Simulation summary

NbSi4C2Ge3 (Imm2) / HISS / conventional cell volume: 323.3 Å³ / number of formula units Z: 2 / volume per atom: 16.17 Å³
Li2AuBi (F-43m) / r2SCAN / conventional cell volume: 306.6 Å³ / number of atoms in the cell: 16
NbMo3S8 (Imm2) / LDA / conventional cell volume (24 atoms): 410.6 Å³
YCo3B2 (P6/mmm) / PBEsol / conventional cell volume: 63.09 Å³ / number of formula units Z: 1
AgAuSn (R-3m) / AM05 / conventional cell volume (hexagonal axes): 378.0 Å³ / number of formula units Z: 6
Rh2As2TeSe (P2_1) / AM05 / conventional cell volume (12 atoms): 224.5 Å³
cubic perovskite NaMgF3 / PBE+D3(BJ) / conventional cell volume: 59.77 Å³ / number of formula units Z: 1
NbMnSi (P-62m) / HSE06 / conventional cell volume (Z = 3): 135.2 Å³ / volume per atom: 15.02 Å³
Co2NiSi3P6 (C2) / HSE06 / conventional cell volume: 390.0 Å³ / number of formula units Z: 2 / volume per atom: 16.25 Å³
NaCl-type InSe / r2SCAN / conventional cell volume (Z = 4): 201.4 Å³
3R-ZrCl2 (R3m) / PBE / conventional cell volume (hexagonal axes, 9 atoms): 227.8 Å³
PtNi5 (P-6m2) / LDA / conventional cell volume (Z = 1): 67.10 Å³ / volume per atom: 11.18 Å³
CsTiCuAs2 (I-4m2) / PBE / conventional cell volume: 261.6 Å³ / number of formula units Z: 2
TlAcTa2O7 (P4/mmm) / r2SCAN / conventional cell volume: 170.8 Å³ / number of formula units Z: 1
Rb2Ge3P3 (C2/m) / r²SCAN+rVV10 / conventional cell volume: 860.5 Å³ / number of atoms in the cell: 32
GeIr2O5 (P-1) / r2SCAN / conventional cell volume: 366.7 Å³ / number of atoms in the cell: 32 / volume per atom: 11.46 Å³
Nb2CuAl3 (R-3m) / r²SCAN+D3(BJ)-ATM / conventional cell volume (hexagonal axes, Z = 3): 268.7 Å³
Ba2ZnNbO6 (Fm-3m) / r2SCAN / conventional cell volume (40 atoms): 542.8 Å³
epsilon-Ti2N (P4_2/mnm) / r2SCAN / conventional cell volume (Z = 2): 73.97 Å³
Na2ClBr (Amm2) / PBEsol / conventional cell volume: 206.0 Å³ / number of formula units Z: 2 / volume per atom: 25.75 Å³
Cu4O3 (I4_1/amd) / rev-vdW-DF2 / conventional cell volume (28 atoms): 339.4 Å³
ScClI2 (C2/m) / HSE06+D3 / conventional cell volume (Z = 4): 597.0 Å³ / volume per atom: 37.31 Å³
MgSc2C2 (P-3m1) / revPBE / conventional cell volume (5 atoms): 68.92 Å³
La6C2Cl7 (C2/m) / r²SCAN+rVV10 / conventional cell volume: 810.0 Å³ / number of atoms in the cell: 30
BaMg3CdTe5 (P213) / r²SCAN+rVV10 / conventional cell volume: 1395 Å³ / number of atoms in the cell: 40
Ba2As5P (Cm) / r2SCAN / conventional cell volume: 445.2 Å³ / number of formula units Z: 2
HfMnRuRh (F-43m) / PET-OMat-S (machine-learned potential) / conventional cell volume (16 atoms): 248.0 Å³
Ti3Ru4Ge (Im-3m) / r2SCAN / conventional cell volume: 225.1 Å³ / number of atoms in the cell: 16
In8Ga24O47Te (P1) / HSE06 / conventional cell volume: 938.4 Å³ / number of formula units Z: 1
Mg3CdO4 (Cmmm) / r2SCAN / conventional cell volume (16 atoms): 165.6 Å³ / volume per atom: 10.35 Å³
Sn2TiSiO8 (I-4m2) / PBEsol / conventional cell volume: 272.5 Å³ / number of atoms in the cell: 24
Y4MgRh2Cu (P4/mmm) / r2SCAN / conventional cell volume: 172.1 Å³ / number of formula units Z: 1 / volume per atom: 21.51 Å³